1. Zn₂CaN₂ (P3̄m1, no. 164): revPBE conventional cell volume (5 atoms) 64.65 Å³
2. EuAuCl (Pnma): DFT (PBE) conventional cell volume 314.6 Å³, number of formula units Z 4, volume per atom 26.22 Å³
3. Al₂Zn₂Cu₆HfSi₂ (Immm, no. 71): r2SCAN meta-GGA conventional cell volume 345.3 Å³, number of atoms in the cell 26
4. Mn₂TaTi (P4/mmm, no. 123): r2SCAN meta-GGA conventional cell volume 54.64 Å³, number of formula units Z 1
5. Ag₂Sr₈N (C2/m, no. 12): r²SCAN+rVV10 conventional cell volume (Z = 2) 875.2 Å³, volume per atom 39.78 Å³
6. CrLaTeO₆ (P3̄1c, no. 163): r²SCAN+U conventional cell volume 241.6 Å³, number of atoms in the cell 18
7. Na2HgSnS2Te2 (Fmm2): HSE06 hybrid DFT conventional cell volume (32 atoms) 1039 Å³
8. Ga₂SSe₂ (Cm, no. 8): DFT (PBEsol) conventional cell volume (Z = 2) 234.7 Å³
9. Al₂MgY₃ (P3̄m1, no. 164): r2SCAN meta-GGA conventional cell volume (Z = 2) 293.4 Å³
10. TiBaPoO₆ (P3̄1c, no. 163): r2SCAN meta-GGA conventional cell volume (Z = 2) 287.5 Å³
11. ZnMgO₂ (P4̄m2, no. 115): DFT (PBEsol) conventional cell volume 47.39 Å³, number of formula units Z 1
12. Sn₆Fe₄Y (I4̄2m, no. 121): r2SCAN meta-GGA conventional cell volume 451.3 Å³, number of formula units Z 2
13. TaSi (Cmmm, no. 65): PET-OMat-S (machine-learned potential) conventional cell volume (4 atoms) 63.40 Å³, volume per atom 15.85 Å³
14. Ag2IrCl6 (R-3): vdW-DF3-opt2 conventional cell volume (hexagonal axes) 597.5 Å³, number of formula units Z 3, volume per atom 22.13 Å³
15. AgAsSe₂ (R3̄, no. 148): r²SCAN+rVV10 conventional cell volume (hexagonal axes, 72 atoms) 1719 Å³
16. ω-tantalum (P6/mmm, no. 191): PET-MAD-S 1.6 (machine-learned potential) conventional cell volume 54.72 Å³, number of atoms in the cell 3